Simulation summary

Within PET-OMat, harmonic, on a structure that the potential relaxed and DFT didn't, TmWO₃(PO₄) (No. 4) is found to have an edge ratio ν_high/ν_low of the lowest-lying vibrational band gap predicted by an ML potential (1 for a gapless spectrum) of 1.02, a ZPE (MLIP) of 80.4 meV/atom and a MLIP vibrational entropy S_vib at 298 K of 186 J/(mol K).
Ag2CuSbO4 (P21/c) was studied in PET-MAD, harmonic, on a structure that the potential relaxed and DFT didn't, where its edge ratio ν_high/ν_low of the lowest-lying vibrational band gap predicted by an ML potential (1 for a gapless spectrum) equals 1.28, its ZPE (MLIP) equals 53.3 meV/atom and its MLIP vibrational entropy S_vib at 298 K equals 212.0 J/(mol K).
cobalt tin germanide (CoSnGe) (No. 129) was studied in PET-MAD, harmonic, on a structure that the potential relaxed and DFT didn't, where its edge ratio ν_high/ν_low of the lowest-lying vibrational band gap predicted by an ML potential (1 for a gapless spectrum) equals 1, its ZPE (MLIP) equals 28.6 meV/atom and its MLIP vibrational entropy S_vib at 298 K equals 104.4 J/(mol K).
Ti₂CN₄ (No. 62) was studied in PET-MAD, harmonic, on a structure that the potential relaxed and DFT didn't, where its edge ratio ν_high/ν_low of the lowest-lying vibrational band gap predicted by an ML potential (1 for a gapless spectrum) equals 1.28, its ZPE (MLIP) equals 99.4 meV/atom and its MLIP vibrational entropy S_vib at 298 K equals 88.9 J/(mol K).
Within PET-MAD, harmonic, on a structure that the potential relaxed and DFT didn't, MgPNS2 (I41cd) is found to have an edge ratio ν_high/ν_low of the lowest-lying vibrational band gap predicted by an ML potential (1 for a gapless spectrum) of 1.04, a ZPE (MLIP) of 68.3 meV/atom and a MLIP vibrational entropy S_vib at 298 K of 104.0 J/(mol K).
Within a learned potential, harmonic, on a structure that the potential relaxed and DFT didn't, BaTa₂Si₄O₁₄ (No. 7) is found to have an edge ratio ν_high/ν_low of the lowest-lying vibrational band gap predicted by an ML potential (1 for a gapless spectrum) of 1.06, a ZPE (MLIP) of 88.8 meV/atom and a MLIP vibrational entropy S_vib at 298 K of 363 J/(mol K).
Within a learned potential, harmonic, on a structure that the potential relaxed and DFT didn't, strontium calcium phosphide (SrCa₂P₂) (No. 164) is found to have an edge ratio ν_high/ν_low of the lowest-lying vibrational band gap predicted by an ML potential (1 for a gapless spectrum) of 1, a ZPE (MLIP) of 33.8 meV/atom and a MLIP vibrational entropy S_vib at 298 K of 158.5 J/(mol K).
Within PET-MAD, harmonic, on a structure that the potential relaxed and DFT didn't, cadmium beryllium oxide (Cd₂BeO₃) (No. 29) is found to have an edge ratio ν_high/ν_low of the lowest-lying vibrational band gap predicted by an ML potential (1 for a gapless spectrum) of 1, a ZPE (MLIP) of 66.1 meV/atom and a MLIP vibrational entropy S_vib at 298 K of 124.8 J/(mol K).
La3B2 (P4/mbm) was studied in PET-OMat, harmonic, on a structure that the potential relaxed and DFT didn't, where its edge ratio ν_high/ν_low of the lowest-lying vibrational band gap predicted by an ML potential (1 for a gapless spectrum) equals 1.59, its ZPE (MLIP) equals 51.6 meV/atom and its MLIP vibrational entropy S_vib at 298 K equals 172.5 J/(mol K).
barium gold gallium sulfide (BaAu₃GaS₄) (No. 19) was studied in PET-MAD, harmonic, on a structure that the potential relaxed and DFT didn't, where its edge ratio ν_high/ν_low of the lowest-lying vibrational band gap predicted by an ML potential (1 for a gapless spectrum) equals 1.14, its ZPE (MLIP) equals 31.9 meV/atom and its MLIP vibrational entropy S_vib at 298 K equals 351.0 J/(mol K).
CaSiP₂ (No. 92) was studied in a learned potential, harmonic, on a structure that the potential relaxed and DFT didn't, where its edge ratio ν_high/ν_low of the lowest-lying vibrational band gap predicted by an ML potential (1 for a gapless spectrum) equals 1.1, its ZPE (MLIP) equals 49.5 meV/atom and its MLIP vibrational entropy S_vib at 298 K equals 98.0 J/(mol K).
Within a learned potential, harmonic, on a structure that the potential relaxed and DFT didn't, TaP (P63/mmc) is found to have an edge ratio ν_high/ν_low of the lowest-lying vibrational band gap predicted by an ML potential (1 for a gapless spectrum) of 1.68, a ZPE (MLIP) of 45.9 meV/atom and a MLIP vibrational entropy S_vib at 298 K of 51.6 J/(mol K).
Within PET-MAD, harmonic, on a structure that the potential relaxed and DFT didn't, Te₂S (No. 26) is found to have an edge ratio ν_high/ν_low of the lowest-lying vibrational band gap predicted by an ML potential (1 for a gapless spectrum) of 1.23, a ZPE (MLIP) of 22.8 meV/atom and a MLIP vibrational entropy S_vib at 298 K of 129.3 J/(mol K).
Within PET-MAD, harmonic, on a structure that the potential relaxed and DFT didn't, copper scandium oxide (CuScO) (No. 146) is found to have an edge ratio ν_high/ν_low of the lowest-lying vibrational band gap predicted by an ML potential (1 for a gapless spectrum) of 1, a ZPE (MLIP) of 50.2 meV/atom and a MLIP vibrational entropy S_vib at 298 K of 76.8 J/(mol K).
WNiCu2 (Pmm2) was studied in a learned potential, harmonic, on a structure that the potential relaxed and DFT didn't, where its edge ratio ν_high/ν_low of the lowest-lying vibrational band gap predicted by an ML potential (1 for a gapless spectrum) equals 1, its ZPE (MLIP) equals 31.8 meV/atom and its MLIP vibrational entropy S_vib at 298 K equals 127.6 J/(mol K).
BNSO₃F₄ (No. 2) was studied in a learned potential, harmonic, on a structure that the potential relaxed and DFT didn't, where its edge ratio ν_high/ν_low of the lowest-lying vibrational band gap predicted by an ML potential (1 for a gapless spectrum) equals 1.27, its ZPE (MLIP) equals 85.2 meV/atom and its MLIP vibrational entropy S_vib at 298 K equals 277 J/(mol K).